According to DFT (r2SCAN), Nb2Co2AlSb [I-42d] (remark: signs depend on the cell's orientation) has a piezoelectric constant e14 of 0.97 C m⁻² and a piezoelectric constant e36 of 0.94 C m⁻².
According to r2SCAN+rVV10 and PBEsol+U, MnZn2Te3 [Cc] (remark: signs depend on the cell's orientation) has a piezoelectric constant e11 of 0.03 C m⁻², a piezoelectric constant e12 of -0.02 C m⁻², a piezoelectric constant e13 of 0.00 C m⁻², a piezoelectric constant e15 of 0.02 C m⁻², a piezoelectric constant e24 of 0.03 C m⁻² and a piezoelectric constant e26 of -0.03 C m⁻².